When electrons as charge carriers in monoclinic ordered Sr1.25Ca0.75Si (#6) is calculated with HSE06 + spin-orbit coupling, the thermoelectric power at 900 K and a carrier density of 1e+18 cm⁻³ is -443 μV/K, the thermoelectric power at 900 K and a carrier density of 1e+19 cm⁻³ is -329 μV/K, the thermoelectric power at 900 K and a carrier density of 1e+20 cm⁻³ is -169 μV/K and the thermoelectric power at 900 K and a carrier density of 1e+21 cm⁻³ is -92 μV/K.